Computed values

Sr₃Cu₂Ga₇ [R3̄m] by r²SCAN -> ε_2^inter(0.5 eV) 88, ε_2^inter(0.75 eV) 51, ε_2^inter(1 eV) 44, ε_2^inter(1.25 eV) 32, ε_2^inter(1.5 eV) 29, ε_2^inter(2 eV) 18
RuRh3Pt4 [C2/m] by r²SCAN -> ε_2^inter(3 eV) 12, ε_2^inter(5 eV) 4.3
V₅Mo₄Pd [P4/mmm] by r²SCAN -> ε_2^inter(3 eV) 23, ε_2^inter(5 eV) 14
Sc6Ag2CO [Fm-3m] by r²SCAN -> ε_2^inter(3 eV) 11, ε_2^inter(5 eV) 6.4
Sr₄Ag₅Zn₂ [P2/m] by r²SCAN -> ε_2^inter(0.5 eV) 77, ε_2^inter(0.75 eV) 41, ε_2^inter(1 eV) 27, ε_2^inter(1.25 eV) 22, ε_2^inter(1.5 eV) 16, ε_2^inter(2 eV) 11
TiPdAgAl [F-43m] by r²SCAN -> ε_2^inter(3 eV) 15, ε_2^inter(5 eV) 10
K₂LuIrO₆ [Fm3̄m] by r²SCAN -> ε_2^inter(0.5 eV) 1.7, ε_2^inter(0.75 eV) 27, ε_2^inter(1 eV) 4.3, ε_2^inter(1.25 eV) 1.1, ε_2^inter(1.5 eV) 1.7, ε_2^inter(2 eV) 10
Zr₂In₅ [P4/mbm] by r²SCAN -> ε_2^inter(3 eV) 17, ε_2^inter(5 eV) 10
CaLaGaAl [F4̄3m] by r²SCAN -> ε_2^inter(0.5 eV) 8.0, ε_2^inter(0.75 eV) 14, ε_2^inter(1 eV) 17, ε_2^inter(1.25 eV) 19, ε_2^inter(1.5 eV) 26, ε_2^inter(2 eV) 33
Ca2AgAuP2 [P-6m2] by r²SCAN -> ε_2^inter(0.5 eV) 9.6, ε_2^inter(0.75 eV) 5.0, ε_2^inter(1 eV) 4.3, ε_2^inter(1.25 eV) 3.8, ε_2^inter(1.5 eV) 3.6, ε_2^inter(2 eV) 6.2
Sc3Ni6Ga2 [Im-3m] by r²SCAN -> ε_2^inter(3 eV) 9.5, ε_2^inter(5 eV) 6.2
W7Mo5 [C2/m] by r²SCAN -> ε_2^inter(0.5 eV) 23, ε_2^inter(0.75 eV) 25, ε_2^inter(1 eV) 21, ε_2^inter(1.25 eV) 18, ε_2^inter(1.5 eV) 20, ε_2^inter(2 eV) 29
rutile RuO₂ by r²SCAN -> ε_2^inter(3 eV) 5.9, ε_2^inter(5 eV) 5.1
SrMg₃Rh [Pm3̄m] by r²SCAN -> ε_2^inter(3 eV) 12, ε_2^inter(5 eV) 3.3
Rb [Fddd] by r²SCAN -> ε_2^inter(0.5 eV) 1.1, ε_2^inter(0.75 eV) 0.42, ε_2^inter(1 eV) 0.24, ε_2^inter(1.25 eV) 0.20, ε_2^inter(1.5 eV) 0.20, ε_2^inter(2 eV) 0.21
Y₃InN [Pm3̄m] by r²SCAN -> ε_2^inter(3 eV) 9.8, ε_2^inter(5 eV) 6.2